First-principles data

According to r2SCAN meta-GGA, MgGa3Al [Cmce] has an absorption cross section per unit volume of a small sphere in water from 400 to 700 nm of 4.8 μm²/μm³ and an absorption cross section per unit volume of a small sphere in water from 700 to 1350 nm of 1.5 μm²/μm³.
At the r2SCAN meta-GGA level, hexagonal Hf5NiSb3 [P63/mcm] shows an absorption cross section per unit volume of a small sphere in water from 400 to 700 nm of 14 μm²/μm³ and an absorption cross section per unit volume of a small sphere in water from 700 to 1350 nm of 5.5 μm²/μm³.
At the r2SCAN meta-GGA level, Sc4Rh2AuIn [R-3m] shows an absorption cross section per unit volume of a small sphere in water from 400 to 700 nm of 20 μm²/μm³ and an absorption cross section per unit volume of a small sphere in water from 700 to 1350 nm of 9.8 μm²/μm³.
According to r2SCAN meta-GGA, monoclinic Y2MgRh2 [C2/c] has an absorption cross section per unit volume of a small sphere in water from 400 to 700 nm of 15 μm²/μm³ and an absorption cross section per unit volume of a small sphere in water from 700 to 1350 nm of 5.9 μm²/μm³.
At the r2SCAN meta-GGA level, orthorhombic Sr2Au3Zn [Fmmm] shows an absorption cross section per unit volume of a small sphere in water from 400 to 700 nm of 26 μm²/μm³ and an absorption cross section per unit volume of a small sphere in water from 700 to 1350 nm of 13 μm²/μm³.
At the r2SCAN meta-GGA level, tetragonal NiPd2Zn5 [I4/mmm] shows an absorption cross section per unit volume of a small sphere in water from 400 to 700 nm of 24 μm²/μm³ and an absorption cross section per unit volume of a small sphere in water from 700 to 1350 nm of 3.9 μm²/μm³.
At the r2SCAN meta-GGA level, hexagonal V5P3 [P63/mcm] shows an absorption cross section per unit volume of a small sphere in water from 400 to 700 nm of 14 μm²/μm³ and an absorption cross section per unit volume of a small sphere in water from 700 to 1350 nm of 4.3 μm²/μm³.
At the r2SCAN meta-GGA level, monoclinic Pt8Cu2Sn [C2/m] shows an absorption cross section per unit volume of a small sphere in water from 400 to 700 nm of 15 μm²/μm³ and an absorption cross section per unit volume of a small sphere in water from 700 to 1350 nm of 3.0 μm²/μm³.
At the r2SCAN meta-GGA level, tetragonal Ca2Pt4GeAs3 [P-4m2] shows an absorption cross section per unit volume of a small sphere in water from 400 to 700 nm of 24 μm²/μm³ and an absorption cross section per unit volume of a small sphere in water from 700 to 1350 nm of 6.6 μm²/μm³.
At the r2SCAN meta-GGA level, trigonal Pd2Pt4Cu3 [P3m1] shows an absorption cross section per unit volume of a small sphere in water from 400 to 700 nm of 17 μm²/μm³ and an absorption cross section per unit volume of a small sphere in water from 700 to 1350 nm of 3.1 μm²/μm³.
According to r2SCAN meta-GGA, orthorhombic Sr2Au4In3 [Cmce] has an absorption cross section per unit volume of a small sphere in water from 400 to 700 nm of 19 μm²/μm³ and an absorption cross section per unit volume of a small sphere in water from 700 to 1350 nm of 3.1 μm²/μm³.
According to r2SCAN meta-GGA, tetragonal Y2Ru5ZnB2 [P4/mbm] has an absorption cross section per unit volume of a small sphere in water from 400 to 700 nm of 17 μm²/μm³ and an absorption cross section per unit volume of a small sphere in water from 700 to 1350 nm of 5.0 μm²/μm³.